Computed values

Task: estimate the HSE06 result for Ce on Zr's site in Mg4ZrN4 [P-1].
Answer: transition level ε(+1/0) measured from the VBM 0.51 eV and transition level ε(+1/0) measured down from the CBM 1.90 eV

Task: estimate the r2SCAN result for Mg13Ir intermetallic [C2/m].
Answer: ε′(633 nm) -23 and imaginary dielectric function ε2(633 nm) 22